Within r²SCAN+U, Y5Mo2O12 (space group Pmn21) is found to have a phonon contribution to the entropy (T = 50 K) of 17 J/(mol K), a phonon contribution to the entropy (T = 100 K) of 80 J/(mol K), a phonon contribution to the entropy (T = 200 K) of 232 J/(mol K), a phonon contribution to the entropy (T = 298 K) of 365 J/(mol K), a phonon contribution to the entropy (T = 600 K) of 654 J/(mol K) and a phonon contribution to the entropy (T = 1000 K) of 885 J/(mol K).